First-principles data

Q: What does r2SCAN+U+rVV10 give for V2(OH)2BrCl in P3m1?
A: The modulus of the chlorine nuclear quadrupole coupling e²Qq/h is 3.78 MHz and the highest pure quadrupole resonance frequency of chlorine is 1.91 MHz.

Q: What does r²SCAN give for Pd8Si2P in C2/m?
A: The silicon electric field gradient (V_zz) is -1.33 ×10²¹ V/m², the η_Q(Si) is 0.21, the phosphorus electric field gradient (V_zz) is 0.42 ×10²¹ V/m² and the η_Q(P) is 0.40.

Task: estimate the r²SCAN result for Fe5Co2 in C2/m.
Answer: mean atoms-in-molecules (AIM) charge on Fe 0.08 e and mean atoms-in-molecules (AIM) charge on Co -0.19 e

Task: estimate the r2SCAN+U shifted to the HSE06 gap result for Y4Ni3MnO12 in P-1.
Answer: refractive index for 589 nm light polarised at an angle of 40° to the b-axis 1.55, RI at 589 nm (along c) 2.52 and refractive index n at 41° from [100] (λ = 589 nm) 3.04

Task: estimate the r²SCAN result for Pd12Pt3Al in P4/mmm.
Answer: mean atomic volume 14.9 A^3/atom

Q: What does HSE06 give for a neutral Ti-on-Hf antisite (site 3 of 3) in Hf5TiN6 in P2/m (24-atom cell)?
A: The DOS near E_F (about ±0.4 eV) is 0.293 states/eV per atom.

Task: estimate the PBEsol result for AuGaSe2 in P42/m.
Answer: hole effective mass (harmonic mean over directions) 0.620 m0, shear modulus (VRH average) 5.55 GPa, Hill-averaged Young's modulus 13.87 GPa, stiffness matrix element C11 12.46 GPa and stiffness matrix element C12 1.75 GPa

Task: estimate the r²SCAN result for InGa2P2As in I-4m2.
Answer: effective mass of electrons 0.09 m0